Simulation summary

1. cubic NbRuMo₂ (F4̄3m): mBEEF unit cell volume 246.1 Å³, number of atoms in the cell 16